First-principles data

Formula	Symmetry	System	Method	Remark	Result
Y$_2$RhIr$_3$Ge$_4$	P$\bar{4}$m2	-	r²SCAN	-	reflectivity at 450 nm 44 %; reflectivity at 550 nm 52 %; reflectivity at 633 nm 54 %; reflectivity at 650 nm 55 %
a-Al$_{0.4286}$O$_{0.4286}$N$_{0.1429}$	-	substitutional nickel impurity at the aluminum site ($\mathrm{Ni_{Al}}$), Δμ_Ni = Δμ_Al = 0 (each vs its fcc crystal), E$_F$ − E$_{VBM}$ = 0, site average	r²SCAN	the same calculation in HSE06 failed its lab check in oxides; a learned potential made the glass	E$_f$ (q = +1) 5.31 eV; E$_f$ (q = 0) 5.57 eV; E$_f$ (q = -1) 6.92 eV; E$_f$ (q = -2) 10.64 eV
SrRhAsF	P4/nmm	-	r²SCAN	-	saturation magnetic polarisation J$_s$ 0.055 T; spin polarisation at the Fermi level 34 %
CaCu$_3$Ir$_4$O$_{12}$	Im$\bar{3}$	-	r²SCAN	-	V/N 10 Å^3/atom
Pnma GeSe(100) on F-43m ScPdSb(110)	-	-	r²SCAN+rVV10 with HSE06 band edges	-	valence band offset (GeSe relative to ScPdSb) -1.04 eV; conduction band offset (GeSe relative to ScPdSb) -0.11 eV
HoCoC	P42/mmc	at 5 GPa	r²SCAN	-	theoretical band gap 0.0 eV
Sc6GeS3	C2/m	(10-1) surface	r²SCAN	-	work function 3.4 eV
TiPt$_2$Al	P4/mmm	-1% (001) biaxial strain	GGA-PBEsol	-	V/N 14 Å^3/atom
VTi3C2N2	P4/mmm	-	HSE	doubtful: it includes the strain energy of another functional's geometry	enthalpy of formation -1.3 eV atom⁻¹
WIr$_2$Cu	I4/mmm	-	BEEF-vdW	without LO-TO splitting	highest optical phonon frequency at Γ 210 cm^-1
Zr7O8N4	P-1	-	GW (G0W0@r²SCAN)	-	theoretical min. direct gap 4.38 eV; Z$_{VBM}$ 0.77; Z$_{CBM}$ 0.80; theoretical band gap with SOC 4.09 eV; theoretical spin-orbit-corrected direct band-gap energy 4.38 eV
Ba4CaS5	R-3m	-	r²SCANh	-	theoretical smallest direct gap 3.338 eV
CaCrSi4O10	P4/ncc	-	r²SCAN+U	without LO-TO splitting	highest optical phonon frequency at Γ 1285 cm^-1
BaSrO2	R-3m	N on O's site	r²SCAN with HSE06 band edges	-	trap level E$_t$ − E$_v$ (0/−) 2.46 eV; trap depth E$_c$ − E$_t$ (0/−) 1.54 eV
Mg2GaAl	P21/m	-	r²SCAN	-	real part of the relative permittivity at 633 nm 6.8; imaginary dielectric function ε$_2$(633 nm) 45
CaCu$_2$SiS$_4$	I$\bar{4}$2m	-	GW (G0W0@r²SCAN)	-	theoretical smallest direct gap 2.819 eV